DFT results

Within PBE, CoGe in F4̄3m, no. 216 is found to have a volume of the unit cell (8 atoms) of 145.8 Å³ and a volume per atom of 18.22 Å³.

Within r2SCAN, CuCm2O4 in I4/mmm is found to have a volume of the unit cell of 186.3 Å³ and a number of atoms in the cell of 14.

CaPdGa₂Ge in I4mm, no. 107 was studied in HISS, where its volume of the unit cell equals 189.7 Å³, its number of atoms in the cell equals 10 and its volume per atom equals 18.97 Å³.

MnFe2Al in Fm-3m was studied in MS-B86bl (remark: not the ground state), where its volume of the unit cell (16 atoms) equals 178.3 Å³.

Ti₂HfCN₂ in I4mm, no. 107 was studied in SevenNet-l3i5 (machine-learned potential), where its volume of the unit cell (Z = 2) equals 128.0 Å³.

NaRh₃Cr₂O₈ in R3m, no. 160 was studied in PBE+U, where its volume of the unit cell (hexagonal axes, 42 atoms) equals 497.7 Å³.

Within r2SCAN, Ti2MoCo2IrSi3 in Pm is found to have a volume of the unit cell of 118.9 Å³, a number of formula units Z of 1 and a volume per atom of 13.21 Å³.

MgPd₈ in I4/mmm, no. 139 was studied in r2SCAN, where its volume of the unit cell (18 atoms) equals 269.6 Å³.